compound	symmetry	case	functional	remark	result
Y2Pd2Pt4P	I4/mmm	-	r2SCAN	-	density ρ 12.6 g cm⁻³
KAgV2Te2O12	Cm	-	r²SCAN+U	-	density ρ 4.38 g cm⁻³; energy above the lowest-energy combination of other phases 12 meV/atom
MgNi3H6	R-3m	-	r2SCAN	-	density ρ 5.10 g cm⁻³; energy above the lowest-energy combination of other phases 76 meV/atom; atomisation energy per atom 3.02 eV atom⁻¹; DOS at EF 0.31 per eV per atom
TaNb3W4	I4mm	-	r2SCAN	-	density ρ 14.72 g cm⁻³; average nearest-neighbor distance 2.773 Å; lattice parameter a 4.545 Å; c-axis lattice parameter 13.05 Å; mean bond length at the Nb site for 14-fold coordination 2.996 Å; mean bond length at the Ta site for 14-fold coordination 2.995 Å
BaMo2O5	C2/m	-	r2SCAN	-	density ρ 6.686 g cm⁻³; average nearest-neighbor distance 2.053 Å; lattice parameter a 16.96 Å; cell length b 4.042 Å; c-axis lattice parameter 9.074 Å; conventional unit cell angle β 101.4 deg
CeTh6ZrO16	R-3m	-	r2SCAN	-	density ρ 9.26 g cm⁻³; energy above the lowest-energy combination of other phases 35 meV/atom; atomisation energy per atom 7.83 eV atom⁻¹
La4Ir2Se	R-3m	-	optB86b-vdW	-	density ρ 8.16 g cm⁻³; energy above the lowest-energy combination of other phases 38 meV/atom; DOS at EF 0.28 per eV per atom
amorphous (HfO2)0.907(Sc2O3)0.06(Ta2O5)0.033	-	-	r²SCAN+rVV10	a learned potential made the glass	density ρ 8.935 g cm⁻³; elastic modulus 146.534 GPa; average cation coordination 6.399; average bond length 2.104 Å; formation energy E_f -3.697 eV atom⁻¹
Ti2Pd2SiGe	P2_1/m	2/2 superlattice	r2SCAN	-	density ρ 7.509 g cm⁻³; average nearest-neighbor distance 2.491 Å; lattice parameter a 6.372 Å; cell length b 3.799 Å; c-axis lattice parameter 7.478 Å; conventional unit cell angle β 90.61 deg
SrZn5	P6/mmm	-	r2SCAN	-	density ρ 6.31 g cm⁻³; energy above the lowest-energy combination of other phases 27 meV/atom; atomisation energy per atom 1.76 eV atom⁻¹; DOS at EF 0.33 per eV per atom
Ti4Ge4Sb3Te	P4/nmm	-	r²SCAN+rVV10	-	density ρ 7.07 g cm⁻³; energy above the lowest-energy combination of other phases -1 meV/atom; atomisation energy per atom 4.42 eV atom⁻¹; DOS at EF 0.35 per eV per atom
Ba2LuZrHO5	Pmc2_1	-	r2SCAN	-	density ρ 6.75 g cm⁻³; energy above the lowest-energy combination of other phases 1 meV/atom; atomisation energy per atom 6.21 eV atom⁻¹
Ti3CoN	Cmcm	-	r2SCAN	-	density ρ 5.71 g cm⁻³; energy above the lowest-energy combination of other phases 34 meV/atom; atomisation energy per atom 5.72 eV atom⁻¹; DOS at EF 0.43 per eV per atom
VCo4H5	I4/m	-	PBEsol	-	density ρ 7.83 g cm⁻³; energy above the lowest-energy combination of other phases -14 meV/atom; DOS at EF 0.67 per eV per atom
LiTi2O4	P2/m	-	r²SCAN+U	-	density ρ 3.69 g cm⁻³
In4TeSe2	Pnnm	-	r²SCAN+rVV10	-	density ρ 6.05 g cm⁻³; energy above the lowest-energy combination of other phases 15 meV/atom; atomisation energy per atom 3.13 eV atom⁻¹